1. monoclinic Pb4GeSn3 (space group P2): r2SCAN meta-GGA conventional cell volume 294.7 Å³, number of formula units Z 1
2. half-Heusler ErNiBi: r2SCAN meta-GGA unit cell volume (12 atoms) 262.9 Å³
3. rhombohedral BaTiO3 (space group R3m): r2SCAN+D3(BJ)-ATM cell volume V (hexagonal axes, 15 atoms) 193.5 Å³
4. orthorhombic Mg3HgS4 (space group Cmmm): PBEsol+D3(BJ) volume of the unit cell 286.5 Å³, number of formula units Z 2
5. rhombohedral AuBiTe2 (space group R-3m): HSE06 hybrid DFT cell volume (hexagonal axes) 340.6 Å³, number of formula units Z 3
6. monoclinic Sn5SiC4 (space group Cm): DFT (PBEsol) conventional cell volume 338.1 Å³, number of formula units Z 2, volume per atom 16.91 Å³
7. hexagonal Hf4InPtN2 (space group P-6m2): r2SCAN meta-GGA unit-cell volume (Z = 1) 128.1 Å³
8. orthorhombic RuNiGeSi (space group Pmn2_1): DFT (PBEsol) conventional cell volume 106.1 Å³, number of atoms in the cell 8
9. monoclinic ZnPtV2O8 (space group C2/m): r2SCAN+U unit cell volume 293.3 Å³, number of formula units Z 2
10. orthorhombic LuThPt (space group Fmmm): r2SCAN meta-GGA conventional cell volume (Z = 8) 612.0 Å³
11. tetragonal V7Ir (space group I4/mmm): r2SCAN meta-GGA conventional cell volume (Z = 2) 211.3 Å³
12. Pt3NiV2Si2 (space group Pm): DFT (PBEsol) cell volume V (Z = 1) 109.3 Å³
13. hcp Hf: DFT (PBEsol) unit cell volume 43.08 Å³, number of atoms in the cell 2
14. rhombohedral CaZnNI (space group R3m): DFT (PBE) conventional cell volume (hexagonal axes) 238.1 Å³, number of formula units Z 3
15. hexagonal NaSnN (space group P6_3mc): rev-vdW-DF2 unit cell volume (6 atoms) 106.9 Å³
16. trigonal Ir2CoPdSi2 (space group P3m1): HSE06 hybrid DFT (remark: doubtful) volume of the unit cell 160.8 Å³, number of atoms in the cell 12